Simulation summary

Compound & Symmetry & Functional & Result \\
\hline
CsCdPdF5 & Imma & r2SCAN meta-GGA & electron mass parallel to the c-axis 1.4 m₀; b-axis electron effective mass 2.1 m₀; me* along a 28 m₀ \\
NaGaOS & Pmc21 & r2SCAN meta-GGA & me* along a 0.23 m₀; b-axis electron effective mass 0.37 m₀; electron mass parallel to the c-axis 0.38 m₀ \\
VCu3Ba2S6 & C2/c & r2SCAN meta-GGA & electron effective mass at 3° from the normal to the bc plane 3.7 m₀; b-axis electron effective mass 4.2 m₀; effective electron mass at 3° to the c direction 6.3 m₀ \\
AuTl2AsBr6 & P1 & r²SCAN+rVV10 & electron effective mass at 13° from [10−1] 0.29 m₀; electron effective mass at 2° from [101] 0.63 m₀; effective mass of electrons (13° from the normal to the a–c plane) 0.81 m₀ \\